Calculations on Tl2CeCu2S4 [C2/m] with DFT (r2SCAN) yield a shortest Cu–S bond length of 2.31 angstrom, a shortest Ce–S bond length of 2.74 angstrom and a shortest Tl–S bond length of 3.18 angstrom.
Calculations on tetragonal Rh₃VZn₂ [P4/mmm, No. 123] with DFT (r2SCAN) yield a shortest Rh–Zn bond length of 2.57 angstrom and a shortest V–Rh bond length of 2.57 angstrom.
With DFT (r2SCAN), we obtain for Ac2N2Te [C2/c] a first-neighbor distance r(N–N) of 1.41 angstrom, a shortest Ac–N bond length of 2.40 angstrom and a shortest Ac–Te bond length of 3.38 angstrom.
With DFT (r2SCAN), we obtain for monoclinic trizinc tellurate (Zn₃TeO₆) [C2/c, No. 15] a shortest Zn–O bond length of 1.89 angstrom and a shortest Te–O bond length of 1.91 angstrom.
Calculations on hexagonal Se₄Te₂W₃ [P-6m2, No. 187] with r2SCAN+rVV10 yield a shortest W–Se bond length of 2.55 angstrom and a shortest W–Te bond length of 2.70 angstrom.
Calculations on C17H9Cl2NO3Pb [P-1] with r2SCAN+rVV10 yield a shortest H–C bond length of 1.08 angstrom, a shortest C–O bond length of 1.24 angstrom, a shortest N–C bond length of 1.33 angstrom, a first-neighbor distance r(C–C) of 1.36 angstrom, a shortest N–Pb bond length of 2.55 angstrom and a shortest H–Cl bond length of 2.70 angstrom.
Calculations on trigonal Mg₂O₃V [P-3m1, No. 164] with r2SCAN+U yield a shortest Mg–O bond length of 2.09 angstrom and a shortest V–O bond length of 2.17 angstrom.
With DFT (r2SCAN), we obtain for Ni5Rh2Cu2 [C2/m] a shortest Ni–Cu bond length of 2.46 angstrom and a shortest Ni–Rh bond length of 2.51 angstrom.
With r2SCAN+U+rVV10, we obtain for trigonal I₆TiV [P-31m, No. 162] a shortest Ti–I bond length of 2.76 angstrom and a shortest V–I bond length of 2.81 angstrom.
With DFT (r2SCAN), we obtain for orthorhombic O₇RaSrTa₂ [Immm, No. 71] a shortest Ta–O bond length of 1.86 angstrom, a shortest Sr–O bond length of 2.58 angstrom and a shortest Ra–O bond length of 2.76 angstrom.
Calculations on orthorhombic Fe₃NiPt₄ [Pmma, No. 51] with DFT (r2SCAN) yield a shortest Fe–Pt bond length of 2.60 angstrom and a shortest Ni–Pt bond length of 2.64 angstrom.
Calculations on tetragonal AgCSc₃ [I4/mcm, No. 140] with DFT (r2SCAN) yield a shortest Sc–C bond length of 2.28 angstrom and a shortest Sc–Ag bond length of 2.91 angstrom.
With r2SCAN+rVV10, we obtain for rhombohedral LuRbSe₂ [R-3m, No. 166] a shortest Lu–Se bond length of 2.83 angstrom and a shortest Rb–Se bond length of 3.38 angstrom.
With DFT (r2SCAN), we obtain for monoclinic O₁₄P₅Sm [P2₁/c, No. 14] a shortest P–O bond length of 1.46 angstrom and a shortest Sm–O bond length of 2.37 angstrom.
With DFT (r2SCAN), we obtain for orthorhombic CuLa₂PtSi₄ [Amm2, No. 38] a shortest Cu–Si bond length of 2.38 angstrom, a shortest Pt–Si bond length of 2.42 angstrom, a first-neighbor distance r(Si–Si) of 2.44 angstrom and a shortest La–Si bond length of 3.14 angstrom.
With r2SCAN+rVV10, we obtain for CuF3 [C2/m] a shortest Cu–F bond length of 1.89 angstrom.